Task: estimate the r²SCAN result for As2 Ca1 Hf1 O8 (space group I-4m2) (at 300 kelvin).
Answer: cubic force at classical thermal amplitudes (% of harmonic) 14, percentage contribution of four-phonon processes to the scattering of heat-carrying phonons 5 and percentage contribution of tunneling to thermal conductivity 4